Calculated properties

With HSE06, on the structure from r²SCAN, of the electrons alone, at long wavelengths, we obtain for SbSiTe₃ (R3̄, No. 148) a refractive index in HSE06 of 3.629 and a birefringence in HSE06 of 1.271.
Calculations on orthorhombic TiPoO$_4$ (Cmc2$_1$, orthorhombic) with HSE06, on the structure from r²SCANh, of the electrons alone, at long wavelengths yield a refractive index in HSE06 of 2.351 and a birefringence in HSE06 of 0.073.
Calculations on trigonal scandium tellurate (Sc$_2$TeO$_6$) (P321, trigonal) with HSE06, on the structure from r²SCANh, of the electrons alone, at long wavelengths yield a refractive index in HSE06 of 1.943 and a birefringence in HSE06 of 0.053.